## C16H12N2NiO5 in P-1
r2SCAN+rVV10 results
average Bader volume per N atom: 12.8 Å3
average Bader volume per H atom: 5.5 Å3
average Bader volume per Ni atom: 9.3 Å3
average Bader volume per C atom: 9.9 Å3
average Bader volume per O atom: 16.3 Å3